DFT results

[TM] In4SnC2S (P-6m2, no. 187): ΔE_f = 0.40 eV per atom